Within r2SCAN, ZnCu2SiSe2S2 (Fmm2) (evaluated at temperature T = 600 K) is found to have a cubic forces at classical thermal displacements percent of harmonic of 28, a four phonon percent of heat carrying phonons scattering of 25 and a tunnelling percent of conductivity of 7.
Within MN12-SX, TaNaCs2Te2Se2 (C2) is found to have a calculated band gap of 2.32 eV.
Within N12, VCu3 (Fm-3m) is found to have a formation energy of 0.22 eV/atom.
UCe2S3 (P-3m1) was studied in r2SCAN, where its volume equals 23.5 Å³/atom.